Simulation summary

Calculations on Pt6Ge2Si (P-6) with MACE-MPA-0 (machine-learned potential) yield a unit-cell volume of 139.4 Å³ and a number of atoms in the cell of 9.

With GGA-PBEsol, we obtain for CsCl-type SbIn (Pm-3m) a unit-cell volume (Z = 1) of 51.94 Å³.

Calculations on Ti2Te (P63/mmc) with TM yield a unit-cell volume of 117.1 Å³, a number of formula units Z of 2 and a volume per atom of 19.52 Å³.

With GGA-PBE, we obtain for W3NbO8 (P2/m) a unit-cell volume (12 atoms) of 137.1 Å³.

Calculations on AsBeRb (P63/mmc) with r2SCAN+rVV10 yield a unit-cell volume of 144.5 Å³ and a number of atoms in the cell of 6.

Calculations on CaO6SiTe (P312) with r²SCAN yield a unit-cell volume of 106.5 Å³, a number of atoms in the cell of 9 and a volume per atom of 11.83 Å³.

Calculations on PbFCl-type BaBrF with GGA-PBEsol yield a unit-cell volume of 146.5 Å³, a number of formula units Z of 2 and a volume per atom of 24.42 Å³.

Calculations on Cu2Ti5W (I4/mmm) with PET-OMat-S (machine-learned potential) yield a unit-cell volume of 249.6 Å³ and a number of formula units Z of 2.

Calculations on Sn2SbNbO6 (Amm2) with rev-vdW-DF2 yield a unit-cell volume of 331.8 Å³ and a number of formula units Z of 2.

Calculations on TiHfS2Se2 (P2/m) with PBE+D3(BJ) yield a unit-cell volume of 126.8 Å³ and a number of formula units Z of 1.

Calculations on LiAg3O2 (R-3m) with MACE-MPA-0 (machine-learned potential) yield a unit-cell volume (hexagonal axes) of 309.1 Å³ and a number of formula units Z of 3.

With r²SCAN, we obtain for Au7Mo (P-6m2) a unit-cell volume (Z = 1) of 138.4 Å³.